Simulation summary

According to B1WC, PbSn2SiO8 (Cmmm, No. 65) has a calculated bandgap energy of 1.68 eV.
According to r²SCAN+rVV10, Ba2Te3 (I41/amd, No. 141) has a calculated bandgap energy of 0.00 eV.
At the MS-PBEl level, Mo2VS4 (C2/m, No. 12) shows a calculated bandgap energy of 0.00 eV.
According to r²SCAN+rVV10, PtMoHf2Si2(110) (Pmn21, No. 31) (film 9.7 angstroms in thickness) has a calculated bandgap energy of 0.00 eV.
Experimentally, TiO2 (I41/amd) has a band gap of 3.2 eV (anatase, bulk value). At the GW (G0W0@r²SCAN) level, anatase titanium(IV) oxide shows a calculated bandgap energy of 3.73 eV.
At the r²SCAN+rVV10 level, AgKC2 (P4/mmm, No. 123) shows a calculated bandgap energy of 2.46 eV.
In experiments on YCuOSe (P4/nmm), the optical gap is 2.58 eV (tetragonal, powder, direct, diffuse reflection). At the DFT (PBEsol) level, YCuOSe (P4/nmm) shows a calculated bandgap energy of 1.32 eV.
According to r2SCAN meta-GGA, RhBa2O4 (I41/acd, No. 142) has a calculated bandgap energy of 0.00 eV.
According to WC, Pb2Y (Cmcm, No. 63) (+1.5% (100) biaxial strain) has a calculated bandgap energy of 0.00 eV.
At the DD-RSH-CAM level, IBr3 (P-1) shows a calculated bandgap energy of 2.95 eV.
At the HSE06 hybrid DFT level, ZrSc2In2 (I4/mmm, No. 139) shows a calculated bandgap energy of 0.00 eV.
As measured, Rh3La (phase not stated) has a band gap of 0 eV (a metal, no gap). At the HSE06 hybrid DFT level, Rh3La (R-3m, No. 166) shows a calculated bandgap energy of 0.00 eV.